C$_{14}$H$_{10}$S$_{5}$ in P$\bar{1}$, No. 2 by r²SCAN+rVV10 → average Bader volume per C atom 10.1 Å^3, average Bader volume per H atom 6.6 Å^3, average Bader volume per S atom 25.9 Å^3
CuTaS$_{3}$ in P2$_{1}$/m, No. 11 by r²SCAN+rVV10 → hole density-of-states effective mass 3.2 m0, effective DOS N$_{v}$ (T = 300 K) 1.4e+20 per cm³, VB1–VB2 splitting 0.02 eV
Ti2CuB2 in P4/mbm by DFT-r2SCAN → electron-phonon resistivity at 300 K 44 micro-ohm cm
ordered SrTe$_{0.5}$S$_{0.5}$ in R$\bar{3}$m, No. 166, free holes by HSE06+SOC → thermoelectric power at 600 K and a carrier density of 1e+18 cm⁻³ 511 uV/K, thermoelectric power at 600 K and a carrier density of 1e+19 cm⁻³ 316 uV/K, thermoelectric power at 600 K and a carrier density of 1e+20 cm⁻³ 148 uV/K, thermoelectric power at 600 K and a carrier density of 1e+21 cm⁻³ 60 uV/K